{"compound": "Sc2WB6", "space_group": "P6/mmm", "method": "r2SCAN", "remark": "without LO-TO splitting", "highest Γ-point phonon frequency [1/cm]": 868}
{"compound": "tetragonal PbSeSn4Te4", "space_group": "I4mm, no. 107", "method": "PBEsol", "remark": "without LO-TO splitting", "highest Γ-point phonon frequency [1/cm]": 129}
{"compound": "D03 Fe3Ga", "space_group": "Fm-3m, no. 225", "method": "PET-OMat-S (machine-learned potential)", "remark": "without LO-TO splitting", "highest Γ-point phonon frequency [1/cm]": 267}
{"compound": "hexagonal AgAsLi2", "space_group": "P63/mmc, no. 194", "method": "PBEsol", "remark": "without LO-TO splitting", "highest Γ-point phonon frequency [1/cm]": 424}
{"compound": "3R-zinc indium sulfide", "system": "ε_biax = +1.5% in the (0001) plane, all other strains zero", "method": "r2SCAN+D3(BJ)", "remark": "without LO-TO splitting", "highest Γ-point phonon frequency [1/cm]": 366}
{"compound": "trigonal SSeSn6Te4", "space_group": "P3m1, no. 156", "method": "r2SCAN+rVV10", "remark": "without LO-TO splitting", "highest Γ-point phonon frequency [1/cm]": 192}
{"compound": "orthorhombic Au2Ca", "space_group": "Imma, no. 74", "method": "r2SCAN", "remark": "without LO-TO splitting", "highest Γ-point phonon frequency [1/cm]": 203}
{"compound": "tetragonal Ca4SnTe5", "space_group": "I4/mmm, no. 139", "method": "r2SCAN+rVV10", "remark": "without LO-TO splitting", "highest Γ-point phonon frequency [1/cm]": 190}
{"compound": "NbMoCN", "space_group": "R3m", "system": "at 10 GPa", "method": "PET-OMAD-S (machine-learned potential)", "remark": "without LO-TO splitting", "highest Γ-point phonon frequency [1/cm]": 724}
{"compound": "monoclinic C4H4N8O2", "space_group": "P21/c, no. 14", "system": "1.5 GPa", "method": "rVV10", "remark": "without LO-TO splitting", "highest Γ-point phonon frequency [1/cm]": 3256}
{"compound": "tetragonal Al7Ru", "space_group": "P4/mmm, no. 123", "method": "PBEsol", "remark": "without LO-TO splitting", "highest Γ-point phonon frequency [1/cm]": 358}
{"compound": "orthorhombic lanthanum aluminate", "space_group": "Imma, no. 74", "method": "r2SCAN", "remark": "without LO-TO splitting", "highest Γ-point phonon frequency [1/cm]": 767}
{"compound": "B2 InRh", "method": "optB88-vdW", "remark": "without LO-TO splitting", "highest Γ-point phonon frequency [1/cm]": 160}
{"compound": "Mg3Co2O7", "space_group": "Cmc21", "method": "r2SCAN+U", "remark": "without LO-TO splitting", "highest Γ-point phonon frequency [1/cm]": 678}
{"compound": "Hf3TiO8", "space_group": "C2/m", "system": "on the lattice of Hf3ZrO8", "method": "r2SCAN", "remark": "without LO-TO splitting", "highest Γ-point phonon frequency [1/cm]": 749}
{"compound": "trigonal CaF6InMn", "space_group": "P312, no. 149", "method": "SevenNet-l3i5 (machine-learned potential)", "remark": "doubtful: it relaxed to a cell whose proportions differ from the given one's by over 8%; without LO-TO splitting", "highest Γ-point phonon frequency [1/cm]": 364}
{"compound": "cubic Nb3Rh", "space_group": "Pm-3n, no. 223", "system": "uniaxial [110] strain of +1%", "method": "r2SCAN", "remark": "without LO-TO splitting", "highest Γ-point phonon frequency [1/cm]": 300}
{"compound": "rhombohedral BBr2Ca2O3Rb", "space_group": "R32, no. 155", "method": "r2SCAN", "remark": "without LO-TO splitting", "highest Γ-point phonon frequency [1/cm]": 1232}
{"compound": "orthorhombic C2NbW", "space_group": "Pmm2, no. 25", "system": "keeping the WMoC2 lattice", "method": "MACE-MPA-0 (machine-learned potential)", "remark": "without LO-TO splitting", "highest Γ-point phonon frequency [1/cm]": 662}
{"compound": "trigonal GeO6SiSn", "space_group": "P312, no. 149", "method": "r2SCAN+D3(BJ)-ATM", "remark": "without LO-TO splitting", "highest Γ-point phonon frequency [1/cm]": 791}
{"compound": "monoclinic Ag2Au3In", "space_group": "P2/m, no. 10", "method": "PBEsol", "remark": "without LO-TO splitting", "highest Γ-point phonon frequency [1/cm]": 156}
{"compound": "orthorhombic titanium orthosilicate", "space_group": "Cmmm, no. 65", "method": "LDA", "remark": "without LO-TO splitting", "highest Γ-point phonon frequency [1/cm]": 869}
{"compound": "tetragonal ReRu2Sb", "space_group": "I4/mmm, no. 139", "method": "LDA", "remark": "without LO-TO splitting", "highest Γ-point phonon frequency [1/cm]": 250}
{"compound": "tetragonal CuTi7", "space_group": "I4/mmm, no. 139", "method": "PET-OMat-S (machine-learned potential)", "remark": "without LO-TO splitting", "highest Γ-point phonon frequency [1/cm]": 246}
{"compound": "trigonal HgMn8Ta3", "space_group": "P3m1, no. 156", "method": "MACE-MPA-0 (machine-learned potential)", "remark": "without LO-TO splitting", "highest Γ-point phonon frequency [1/cm]": 264}
{"compound": "rhombohedral cesium hexabromotungstate(V)", "space_group": "R-3m, no. 166", "system": "(0001) in-plane biaxial strain of +4.5%", "method": "PBEsol", "remark": "without LO-TO splitting", "highest Γ-point phonon frequency [1/cm]": 226}
{"compound": "double perovskite Ba2O6SbSc", "method": "r2SCAN", "remark": "without LO-TO splitting", "highest Γ-point phonon frequency [1/cm]": 748}
{"compound": "orthorhombic Si3Ti2V", "space_group": "Amm2, no. 38", "method": "r2SCAN", "remark": "without LO-TO splitting", "highest Γ-point phonon frequency [1/cm]": 416}
{"compound": "tetragonal ordered Mg0.5Zn0.5PbAs2", "space_group": "I-4, no. 82", "system": "uniaxial strain ∥ [100]: +2.4%, transverse dimensions constant", "method": "PET-OMat-S (machine-learned potential)", "remark": "without LO-TO splitting", "highest Γ-point phonon frequency [1/cm]": 270}
{"compound": "tetragonal Ge2NiPd2Pt", "space_group": "P-4m2, no. 115", "method": "SevenNet-l3i5 (machine-learned potential)", "remark": "without LO-TO splitting", "highest Γ-point phonon frequency [1/cm]": 245}
{"compound": "hexagonal niobium diboride", "system": "(10-10) in-plane biaxial strain of -1.6%", "method": "PBEsol", "remark": "without LO-TO splitting", "highest Γ-point phonon frequency [1/cm]": 867}
{"compound": "WTe2", "space_group": "Pmn21", "method": "SCAN", "remark": "without LO-TO splitting", "highest Γ-point phonon frequency [1/cm]": 242}